First-principles data

trigonal HfNb2TaC4 in P3m1 | PBEsol+DMFT | Sommerfeld coefficient γ: 9.816 mJ/(mol K²)